Simulation summary

When CuSbF6 in No. 156 is calculated with PBEsol, the volume of the conventional unit cell is 407.1 Å³ and the number of formula units Z is 3.
We ran PBEsol on In2Ga2AlP5 in No. 160 and found that its volume of the conventional unit cell (hexagonal axes) is 666.9 Å³ and its number of formula units Z is 3.
When Hg8SeTe7 in Pmm2 is calculated with Stillinger-Weber (force field), the unit cell volume is 527.4 Å³ and the number of atoms in the cell is 16.
When LuTiAl6 in No. 123 is calculated with AM05, the unit cell volume is 132.6 Å³, the number of atoms in the cell is 8 and the volume per atom is 16.58 Å³.
When KZnSb in No. 194 is calculated with r2SCAN+rVV10, the volume of the conventional unit cell is 182.5 Å³ and the number of atoms in the cell is 6.
When FeNb3S6 in P6322 is calculated with r2SCAN, the unit-cell volume (20 atoms) is 357.2 Å³.
We ran PBEsol on MoNi2Al in No. 123 and found that its cell volume is 48.72 Å³ and its number of atoms in the cell is 4.
We ran PBEsol on ZnB2GeO6 in R-3 and found that its unit cell volume (hexagonal axes, Z = 3) is 262.7 Å³ and its volume per atom is 8.757 Å³.
We ran r2SCAN on Cu2ScIn5P4S4 in I-42m and found that its volume of the unit cell (Z = 2) is 752.0 Å³.
When CoCu in No. 164 is calculated with EAM (force field), the unit-cell volume is 141.0 Å³, the number of atoms in the cell is 12 and the volume per atom is 11.75 Å³.
When Cs2AgBiBr6 in Fm-3m is calculated with r2SCAN, the unit cell volume is 1458 Å³ and the number of formula units Z is 4.
We ran SevenNet-l3i5 (machine-learned potential) on TlCO2H in No. 52 and found that its volume of the unit cell (20 atoms) is 359.0 Å³ and its volume per atom is 17.95 Å³.
We ran PBE on Ti4Ni3P8 in No. 115 and found that its unit-cell volume is 205.0 Å³ and its number of atoms in the cell is 15.
We ran optB86b-vdW on Ge2TeI2 in R-3m and found that its cell volume (hexagonal axes, 15 atoms) is 479.4 Å³.
We ran HSE06 on Mg4SnTe4Se in Cm and found that its cell volume V (20 atoms) is 678.5 Å³ and its volume per atom is 33.93 Å³.
When Ti2Cr3Si in No. 194 is calculated with PBE, the unit cell volume is 160.6 Å³ and the number of atoms in the cell is 12.
When CaSnSeS in I-4m2 is calculated with WC, the unit cell volume (Z = 4) is 393.1 Å³.
When TaWN2 in No. 44 is calculated with MACE-MPA-0 (machine-learned potential), the unit cell volume is 165.4 Å³ and the number of atoms in the cell is 16.
When Mo2S2SeTe in Pm is calculated with PBE+D3(BJ), the unit cell volume is 236.2 Å³ and the number of formula units Z is 2.
We ran r2SCAN on BaCaZr2O6 in No. 123 and found that its unit cell volume is 143.9 Å³, its number of formula units Z is 1 and its volume per atom is 14.39 Å³.
When CaYAlO4 in I4mm is calculated with r2SCAN, the volume of the unit cell is 156.2 Å³ and the number of atoms in the cell is 14.
We ran r2SCANh on Cu2InBSe4 in No. 121 and found that its volume of the conventional unit cell (Z = 2) is 325.1 Å³ and its volume per atom is 20.32 Å³.
When MoAu5 in No. 10 is calculated with PBEsol, the unit-cell volume is 101.0 Å³ and the number of formula units Z is 1.
We ran r2SCAN on Zr6MoCo5 in Cmmm and found that its unit cell volume is 404.2 Å³ and its number of atoms in the cell is 24.